{"formula": "Cs2K(CO3)F", "sg": "C2", "xc": "r²SCAN", "conventional cell volume (Z = 4) [Å³]": 652.5}
{"formula": "LiTi2C", "sg": "Cm", "xc": "HSE", "conventional cell volume [Å³]": 120.6, "number of atoms in the cell": 8}
{"formula": "PbGe", "sg": "P63/mmc", "xc": "PW91", "conventional cell volume (Z = 2) [Å³]": 109.3}
{"formula": "Mg3ScHf8Ti4N16", "sg": "I4/mmm", "xc": "r²SCAN", "conventional cell volume [Å³]": 695.0, "number of formula units Z": 2, "volume per atom [Å³]": 10.86}
{"formula": "SrMgPt2Zn", "sg": "I-4m2", "xc": "r²SCAN", "conventional cell volume (Z = 2) [Å³]": 204.8}
{"formula": "Ti4Ir4Si3Ge", "sg": "Pm", "xc": "GGA-PBEsol", "conventional cell volume [Å³]": 173.5, "number of formula units Z": 1}
{"formula": "Fe8N", "sg": "Fm-3m", "xc": "r²SCAN", "conventional cell volume [Å³]": 409.0, "number of formula units Z": 4}
{"formula": "Hf2ZnN", "sg": "P63/mmc", "xc": "CHGNet 0.3.0 (machine-learned potential)", "conventional cell volume [Å³]": 125.2, "number of atoms in the cell": 8}
{"formula": "Cs2CdSiSe4", "sg": "Fddd", "xc": "r2SCAN+rVV10", "conventional cell volume [Å³]": 2208, "number of formula units Z": 8}
{"formula": "cubic PbHfO3", "sg": "Pm-3m", "xc": "LDA", "conventional cell volume [Å³]": 67.88, "number of atoms in the cell": 5, "volume per atom [Å³]": 13.58}
{"formula": "Mg5Rh2Pd", "sg": "P4mm", "xc": "r²SCAN", "conventional cell volume (8 atoms) [Å³]": 132.2}
{"formula": "Ca4Nb2O9", "sg": "P63/m", "xc": "HSE", "conventional cell volume (30 atoms) [Å³]": 417.7}
{"formula": "Y8V7O28(PO4)", "sg": "I-4", "xc": "B3LYP", "conventional cell volume [Å³]": 1148, "number of atoms in the cell": 96}
{"formula": "Ag3Ge2Si3P6", "sg": "I-43m", "xc": "r²SCAN", "conventional cell volume [Å³]": 1065, "number of atoms in the cell": 56}
{"formula": "CdHgZn3Se5", "sg": "Imm2", "xc": "PET-MAD-S 1.6 (machine-learned potential)", "conventional cell volume [Å³]": 503.7, "number of formula units Z": 2}
{"formula": "Ga3AlPBi3", "sg": "Amm2", "xc": "HSE", "conventional cell volume [Å³]": 462.2, "number of formula units Z": 2}
{"formula": "Sn2CdTeS2", "sg": "Cmcm", "xc": "PET-OMat-S (machine-learned potential)", "conventional cell volume (24 atoms) [Å³]": 652.2}
{"formula": "V2Mn3Ga", "sg": "Cmmm", "xc": "r²SCAN", "conventional cell volume [Å³]": 164.3, "number of atoms in the cell": 12}
{"formula": "C6NH6Br3", "sg": "P21/m", "xc": "rev-vdW-DF2", "conventional cell volume [Å³]": 441.7, "number of formula units Z": 2}
{"formula": "BeZrTe", "sg": "I4/mmm", "xc": "r2SCAN+rVV10", "conventional cell volume (Z = 4) [Å³]": 239.8}
{"formula": "Mn5Co", "sg": "Pmmm", "xc": "MEAM (force field)", "conventional cell volume [Å³]": 73.05, "number of atoms in the cell": 6}
{"formula": "orthorhombic LaInO3", "sg": "Pnma", "xc": "GGA-PBEsol", "conventional cell volume [Å³]": 278.6, "number of formula units Z": 4}
{"formula": "Hg2SSe", "sg": "P3m1", "xc": "GGA-PBEsol", "conventional cell volume [Å³]": 108.7, "number of formula units Z": 1}
{"formula": "SrReRhSi2", "sg": "P4/nmm", "xc": "r²SCAN", "conventional cell volume (Z = 2) [Å³]": 181.6}
{"formula": "GaAlS3", "sg": "C2/m", "xc": "r2SCAN+rVV10", "conventional cell volume [Å³]": 424.4, "number of formula units Z": 4}
{"formula": "CaPtAs", "sg": "P-6m2", "xc": "GGA-PBEsol", "conventional cell volume (Z = 1) [Å³]": 62.56}
{"formula": "ordered Al0.5In0.5N", "sg": "P4/mmm", "xc": "GGA-PBEsol", "conventional cell volume (4 atoms) [Å³]": 42.90}
{"formula": "WTiC2", "sg": "P-6m2", "xc": "r²SCAN", "conventional cell volume (Z = 1) [Å³]": 47.65}
{"formula": "TiVC2", "sg": "P4/mmm", "xc": "LDA", "conventional cell volume (4 atoms) [Å³]": 36.30}
{"formula": "MgZnPb2Br8", "sg": "C2/m", "xc": "rVV10", "conventional cell volume [Å³]": 741.1, "number of formula units Z": 2}
{"formula": "Sn3MgO4", "sg": "Amm2", "xc": "PBE+D3(BJ)", "conventional cell volume [Å³]": 277.0, "number of atoms in the cell": 16, "volume per atom [Å³]": 17.31}
{"formula": "pyrite-type PbO2", "sg": "Pa-3", "xc": "WC", "conventional cell volume [Å³]": 161.2, "number of formula units Z": 4}